Calculated properties

Oxygen at the bromine position in Cs3Bi2Br9 (P-3m1, trigonal) (Wyck. 3e, frac. coords 0.5 0 0, defect's lowest-energy growth limit) was studied in r²SCAN+rVV10 with HSE06 band edges, where its formation energy (E_F = E_g/2) equals 1.39 eV.
Within r²SCAN+rVV10 with HSE06 band edges, an I-42d AgGaSe2(101)/I-42d MgGeAs2(101) junction, fit 2 (remark: this method missed its lab check) is found to have a valence-band offset (AgGaSe2 minus MgGeAs2) of -0.27 eV and a conduction-band offset (AgGaSe2 minus MgGeAs2) of -0.40 eV.
Within r²SCAN+rVV10, Cs3Sr2NpSe6 (C2/m) is found to have an electron effective mass along [100] of 1.4 m0 and an electron effective mass along [010] of 19 m0.
Within r2SCAN meta-GGA, La13Gd3O24 (P1, triclinic) is found to have a theoretical smallest direct gap of 4.04 eV.
Within GGA-PBEsol, NaLi5O6 (R32, rhombohedral) is found to have a cell volume per atom of 9.2 Å³ per atom.
ordered MgTe0.5Se0.5 (P3m1, trigonal) was studied in r²SCAN+rVV10, where its incompressibility equals 43 GPa.
chalcomenite (CuSeO3·2H2O) was studied in r²SCAN+U, where its electron occupation of the 3d subshell per copper atom equals 9.2, its centre of gravity of the occupied Cu 3d states with respect to the top of the valence band equals -3.06 eV, its electron occupation of the 1s subshell per hydrogen atom equals 0.4, its centre of gravity of the occupied H 1s states with respect to the top of the valence band equals -7.05 eV, its electron occupation of the 4p subshell per selenium atom equals 2.1 and its centre of gravity of the occupied Se 4p states with respect to the top of the valence band equals -4.61 eV.
Within r2SCAN meta-GGA, Ba2Pt6GeAs (R-3m, rhombohedral) is found to have an electron occupation of the 5p subshell per barium atom of 6.0, a barycentre of the filled part of the Ba 5p band referenced to the Fermi energy of -13.58 eV, an electron occupation of the 5d subshell per platinum atom of 9.1, a barycentre of the filled part of the Pt 5d band referenced to the Fermi energy of -3.22 eV, an electron occupation of the 4s subshell per germanium atom of 1.4 and a barycentre of the filled part of the Ge 4s band referenced to the Fermi energy of -10.06 eV.
Within r2SCAN meta-GGA, the (001) surface of VMnAs (P4/nmm) (ending in Mn over As) is found to have an azimuthally averaged tensile surface stress of 0.7 N/m.
In3S2 (C2/m, monoclinic) (temperature: 900, bands: hse06, carriers: holes, doping: 19) was studied in AMSET without the carriers' screening of phonons (r²SCAN's bands fitted to HSE06's, with spin-orbit coupling), where its AMSET-calculated hole mobility μ_h at 900 K equals 4 cm²/Vs, its AMSET hole mobility along the second-best axis at 900 K equals 3 cm²/Vs, its polar optical phonon (POP) fraction of intrinsic hole scattering at 900 K equals 83 %, its Fröhlich scattering rate for holes in the pristine material at 900 K equals 425.9 per ps, its hole drift mobility μ computed using AMSET at a carrier density of 10¹⁹ cm⁻³ and 900 K equals 4 cm²/Vs and its p-type conductivity at p = 10¹⁹ cm⁻³ and 900 K (AMSET) equals 6 S/cm.
Within r²SCAN+rVV10, CsGdPo2 (R-3m) is found to have a Gd-projected spin moment magnitude from a calculation with spin-orbit coupling of 7.02 μB.
Within r²SCANh, YVO4 (I41/amd) (on the r2SCAN structure) is found to have a theoretical smallest direct gap of 4.20 eV. As measured, it has an optical gap of 4.0 eV (approximate absorption edge).
Within r2SCAN meta-GGA, Hf2O(PO4)2 (Cmce, orthorhombic) is found to have a B/G ratio of 2.34, a speed of sound (longitudinal) of 6.93 km s⁻¹, a shear wave velocity of 3.61 km s⁻¹, a Debye velocity of 4.04 km s⁻¹, a Debye temp. of 511 K and a lower limit of lattice thermal conductivity of 1.4 W/m-K.
VCr2Ir5 (Immm, orthorhombic) was studied in r2SCAN meta-GGA, where its absorption cross section per particle volume (C_abs/V) for a small sphere immersed in water, 400 to 700 nm equals 7.4 μm²/μm³ and its absorption cross section per particle volume (C_abs/V) for a small sphere immersed in water, 700 to 1350 nm equals 3.0 μm²/μm³.
Within r²SCAN+U, NiTaO4 (I41md) (remark: not an altermagnet) is found to have a spin polarisation of the current along its most favourable direction of 0.00 %, a max. AM spin splitting of 0.00 eV and an average altermagnetic spin splitting of 0.000 eV.
Ba2LuPO6 (Fm-3m, cubic) (lattice fixed to that of Ba2LuSbO6) was studied in r2SCAN meta-GGA, where its min. optical phonon freq. at Γ (imag. as negative) equals -86.90 1/cm, its one-third of the trace of the high-frequency dielectric tensor equals 4.174, its orientationally averaged refractive index in the long-wavelength limit equals 2.043 and its double refraction (n_e − n_o) equals 0.000.